First-principles data

compound; space group; theory; arithmetic mean of the Voigt and Reuss shear moduli [GPa]; isotropic Young's modulus in the Voigt–Reuss–Hill (VRH) scheme [GPa]; elastic constant C11 [GPa]; elastic constant C12 [GPa]; elastic constant C13 [GPa]; elastic constant C33 [GPa]
stannite Cu2CdSnSe4; I-42m; GGA-PBEsol; 21.32; 57.41; 79.62; 54.91; 53.41; 78.71